- Hg$_{4}$CdZnS$_{2}$Se$_{4}$ (Cm): Stillinger-Weber (force field) volume of the conventional unit cell (24 atoms) 625.7 Å³